Computed values

[MACE-MPA-0 (machine-learned potential)] Ru3Zn in P4/mmm: lowest Γ-point phonon frequency excluding acoustic modes (imaginary reported as negative) = 129.8 1/cm